Simulation summary

Calculations on Pt3GeBi2 (Cmcm, orthorhombic) with r2SCAN yield a plasma frequency of 4.20 eV, a Fermi velocity vF (rms) of 6.18 ×10⁵ m/s, a ρλ of 18.5 ×10⁻¹⁶ Ω m², a smallest principal plasma frequency of 4.12 eV, a maximum plasma frequency of 4.28 eV and a resistivity–mean free path product along the best axis of 17.7 ×10⁻¹⁶ Ω m².
Calculations on YCoGe3 (Cmmm, orthorhombic) with r2SCAN yield a plasma frequency of 3.68 eV, a Fermi velocity vF (rms) of 4.27 ×10⁵ m/s, a ρλ of 16.4 ×10⁻¹⁶ Ω m², a smallest principal plasma frequency of 2.86 eV, a maximum plasma frequency of 4.04 eV and a resistivity–mean free path product along the best axis of 13.7 ×10⁻¹⁶ Ω m².
Calculations on Th3CmO8 (R-3m) with r2SCAN yield a plasma frequency of 1.06 eV, a Fermi velocity vF (rms) of 2.07 ×10⁵ m/s, a ρλ of 95.9 ×10⁻¹⁶ Ω m², a smallest principal plasma frequency of 0.02 eV, a maximum plasma frequency of 1.29 eV and a resistivity–mean free path product along the best axis of 64.0 ×10⁻¹⁶ Ω m².
With r2SCAN, we obtain for Mn4FeZnN2 (P-6m2, hexagonal) a plasma frequency of 1.89 eV, a Fermi velocity vF (rms) of 1.87 ×10⁵ m/s, a ρλ of 29.6 ×10⁻¹⁶ Ω m², a smallest principal plasma frequency of 1.43 eV, a maximum plasma frequency of 2.08 eV and a resistivity–mean free path product along the best axis of 25.2 ×10⁻¹⁶ Ω m².
Calculations on CaAu4In (Cmcm) with r2SCAN yield a plasma frequency of 5.43 eV, a Fermi velocity vF (rms) of 8.74 ×10⁵ m/s, a ρλ of 15.2 ×10⁻¹⁶ Ω m², a smallest principal plasma frequency of 4.63 eV, a maximum plasma frequency of 6.32 eV and a resistivity–mean free path product along the best axis of 11.3 ×10⁻¹⁶ Ω m².
Calculations on MnPd4Ag (Pmmm, orthorhombic) with r2SCAN yield a plasma frequency of 4.46 eV, a Fermi velocity vF (rms) of 5.64 ×10⁵ m/s, a ρλ of 15.5 ×10⁻¹⁶ Ω m², a smallest principal plasma frequency of 3.78 eV, a maximum plasma frequency of 5.13 eV and a resistivity–mean free path product along the best axis of 13.2 ×10⁻¹⁶ Ω m².
Calculations on Ca2Pt4CuGa3 (P-4m2, tetragonal) with r2SCAN yield a plasma frequency of 4.26 eV, a Fermi velocity vF (rms) of 6.01 ×10⁵ m/s, a ρλ of 16.8 ×10⁻¹⁶ Ω m², a smallest principal plasma frequency of 4.12 eV, a maximum plasma frequency of 4.32 eV and a resistivity–mean free path product along the best axis of 15.8 ×10⁻¹⁶ Ω m².
Calculations on gamma-TiAl (P4/mmm) with r2SCAN yield a plasma frequency of 4.24 eV, a Fermi velocity vF (rms) of 3.85 ×10⁵ m/s, a ρλ of 11.1 ×10⁻¹⁶ Ω m², a smallest principal plasma frequency of 3.68 eV, a maximum plasma frequency of 4.50 eV and a resistivity–mean free path product along the best axis of 10.2 ×10⁻¹⁶ Ω m².
With r2SCAN, we obtain for NbV2Ru3 (P4/mmm, tetragonal) a plasma frequency of 4.33 eV, a Fermi velocity vF (rms) of 3.82 ×10⁵ m/s, a ρλ of 12.0 ×10⁻¹⁶ Ω m², a smallest principal plasma frequency of 2.27 eV, a maximum plasma frequency of 5.06 eV and a resistivity–mean free path product along the best axis of 8.97 ×10⁻¹⁶ Ω m².
With r2SCAN, we obtain for Ti6CSb2 (I4/mmm, tetragonal) a plasma frequency of 1.79 eV, a Fermi velocity vF (rms) of 1.79 ×10⁵ m/s, a ρλ of 30.3 ×10⁻¹⁶ Ω m², a smallest principal plasma frequency of 1.76 eV, a maximum plasma frequency of 1.87 eV and a resistivity–mean free path product along the best axis of 28.8 ×10⁻¹⁶ Ω m².
With r2SCAN, we obtain for V3MoRu2 (Cmmm, orthorhombic) a plasma frequency of 3.77 eV, a Fermi velocity vF (rms) of 3.03 ×10⁵ m/s, a ρλ of 11.9 ×10⁻¹⁶ Ω m², a smallest principal plasma frequency of 3.64 eV, a maximum plasma frequency of 3.89 eV and a resistivity–mean free path product along the best axis of 11.4 ×10⁻¹⁶ Ω m².
Calculations on PdAu14Sn (Amm2, orthorhombic) with r2SCAN yield a plasma frequency of 5.46 eV, a Fermi velocity vF (rms) of 8.21 ×10⁵ m/s, a ρλ of 14.5 ×10⁻¹⁶ Ω m², a smallest principal plasma frequency of 5.31 eV, a maximum plasma frequency of 5.62 eV and a resistivity–mean free path product along the best axis of 14.3 ×10⁻¹⁶ Ω m².
Calculations on TaW3 (Cm, monoclinic) with r2SCAN yield a plasma frequency of 5.91 eV, a Fermi velocity vF (rms) of 7.84 ×10⁵ m/s, a ρλ of 12.6 ×10⁻¹⁶ Ω m², a smallest principal plasma frequency of 5.83 eV, a maximum plasma frequency of 6.04 eV and a resistivity–mean free path product along the best axis of 12.1 ×10⁻¹⁶ Ω m².
With r2SCAN, we obtain for SrFe2C2 (I4/mmm) a plasma frequency of 1.43 eV, a Fermi velocity vF (rms) of 2.21 ×10⁵ m/s, a ρλ of 56.8 ×10⁻¹⁶ Ω m², a smallest principal plasma frequency of 0.92 eV, a maximum plasma frequency of 1.62 eV and a resistivity–mean free path product along the best axis of 45.3 ×10⁻¹⁶ Ω m².
Calculations on Sr4Zn2Ga (R-3m, rhombohedral) with r2SCAN yield a plasma frequency of 2.88 eV, a Fermi velocity vF (rms) of 3.84 ×10⁵ m/s, a ρλ of 25.4 ×10⁻¹⁶ Ω m², a smallest principal plasma frequency of 2.57 eV, a maximum plasma frequency of 3.03 eV and a resistivity–mean free path product along the best axis of 22.7 ×10⁻¹⁶ Ω m².
Calculations on NiCuBi2 (P-3m1, trigonal) with r2SCAN yield a plasma frequency of 6.12 eV, a Fermi velocity vF (rms) of 8.82 ×10⁵ m/s, a ρλ of 12.0 ×10⁻¹⁶ Ω m², a smallest principal plasma frequency of 4.85 eV, a maximum plasma frequency of 6.67 eV and a resistivity–mean free path product along the best axis of 10.3 ×10⁻¹⁶ Ω m².
Calculations on WMoC2 (Pmm2, orthorhombic) with r2SCAN yield a plasma frequency of 3.69 eV, a Fermi velocity vF (rms) of 5.71 ×10⁵ m/s, a ρλ of 21.3 ×10⁻¹⁶ Ω m², a smallest principal plasma frequency of 3.45 eV, a maximum plasma frequency of 3.82 eV and a resistivity–mean free path product along the best axis of 19.7 ×10⁻¹⁶ Ω m².
Calculations on Pt2Ge3 (P21/m) with r2SCAN yield a plasma frequency of 4.59 eV, a Fermi velocity vF (rms) of 6.60 ×10⁵ m/s, a ρλ of 16.6 ×10⁻¹⁶ Ω m², a smallest principal plasma frequency of 3.21 eV, a maximum plasma frequency of 5.16 eV and a resistivity–mean free path product along the best axis of 13.6 ×10⁻¹⁶ Ω m².
With r2SCAN, we obtain for Ca2RuInN (P4/mmm) a plasma frequency of 4.53 eV, a Fermi velocity vF (rms) of 7.69 ×10⁵ m/s, a ρλ of 18.7 ×10⁻¹⁶ Ω m², a smallest principal plasma frequency of 4.07 eV, a maximum plasma frequency of 4.75 eV and a resistivity–mean free path product along the best axis of 17.3 ×10⁻¹⁶ Ω m².
Calculations on TmMn6Ge6 (P6/mmm, hexagonal) with r2SCAN yield a plasma frequency of 2.06 eV, a Fermi velocity vF (rms) of 3.25 ×10⁵ m/s, a ρλ of 39.4 ×10⁻¹⁶ Ω m², a smallest principal plasma frequency of 1.25 eV, a maximum plasma frequency of 2.36 eV and a resistivity–mean free path product along the best axis of 30.5 ×10⁻¹⁶ Ω m².
Calculations on Cr3Mn3Ni16Si7 (R3m, rhombohedral) with r2SCAN yield a plasma frequency of 1.64 eV, a Fermi velocity vF (rms) of 1.50 ×10⁵ m/s, a ρλ of 31.2 ×10⁻¹⁶ Ω m², a smallest principal plasma frequency of 1.62 eV, a maximum plasma frequency of 1.64 eV and a resistivity–mean free path product along the best axis of 30.8 ×10⁻¹⁶ Ω m².
Calculations on Sr2NiPd4Ge3 (P-4m2, tetragonal) with r2SCAN yield a plasma frequency of 3.56 eV, a Fermi velocity vF (rms) of 4.14 ×10⁵ m/s, a ρλ of 17.4 ×10⁻¹⁶ Ω m², a smallest principal plasma frequency of 2.09 eV, a maximum plasma frequency of 4.10 eV and a resistivity–mean free path product along the best axis of 13.5 ×10⁻¹⁶ Ω m².
Calculations on CsCl-type PrHg with r2SCAN yield a plasma frequency of 4.70 eV, a Fermi velocity vF (rms) of 4.78 ×10⁵ m/s, a ρλ of 12.9 ×10⁻¹⁶ Ω m² and a transport spin polarization of -18 %.
Calculations on CrMn2Zn (P4/mmm) with r2SCAN yield a plasma frequency of 4.60 eV, a Fermi velocity vF (rms) of 4.78 ×10⁵ m/s, a ρλ of 12.5 ×10⁻¹⁶ Ω m², a smallest principal plasma frequency of 4.38 eV, a maximum plasma frequency of 4.71 eV and a resistivity–mean free path product along the best axis of 11.7 ×10⁻¹⁶ Ω m².